## Ba₂HgPdO₄ [P4/mmm, tetragonal]
r²SCAN results
net magnetic moment: 0.00 μB/formula unit

## KNaTiO₃ [I4mm, tetragonal]
r²SCAN results
net magnetic moment: 0.00 μB/formula unit

## ScIr₃B₂ [P6/mmm, hexagonal]
r²SCAN results
remark: the magnetic order is undecided
net magnetic moment: 0.00 μB/formula unit

## HoMn₂Si₂ [I4/mmm, tetragonal]
r²SCAN results
remark: 4f moments left out
net magnetic moment: 0.00 μB/formula unit

## CaGa₂O₄ [Pna2₁, orthorhombic]
r²SCAN results
net magnetic moment: 0.00 μB/formula unit

## SrCuFeS3 [Cmcm]
r²SCAN results
net magnetic moment: 0.00 μB/formula unit

## Cu3TaTe4 [P-43m]
r²SCAN results
net magnetic moment: 0.00 μB/formula unit

## CrV₂NbN₄ [R3m, rhombohedral]
r²SCAN results
remark: another spin order may be lower
net magnetic moment: 5.30 μB/formula unit

## CaMnPBr [P4/mmm]
PBEsol results
remark: not the ground state
net magnetic moment: 4.85 μB/formula unit

## NaFeO6I [P312]
PBEsol+U results
net magnetic moment: 4.00 μB/formula unit

## MnAl₃ [Fmmm, orthorhombic]
LDA results
remark: another spin order may be lower
net magnetic moment: 1.63 μB/formula unit

## RuFe₂Ni₃ [P4/mmm, tetragonal]
PBEsol results
remark: another spin order may be lower
net magnetic moment: 7.09 μB/formula unit

## Ge₈H₂₄N₆NiO₄ [P-1, triclinic]
mBEEF results
remark: another spin order may be lower
net magnetic moment: 2.00 μB/formula unit

## Sc₃Ni₄Al [R-3m, rhombohedral]
r²SCAN results
net magnetic moment: 0.00 μB/formula unit

## FeB-type MnB [Pnma, orthorhombic]
rev-vdW-DF2 results
net magnetic moment: 1.74 μB/formula unit

## Zn₂Ni(BF₄)₂F₆ [P-3, trigonal]
r2SCAN+rVV10 results
net magnetic moment: 0.00 μB/formula unit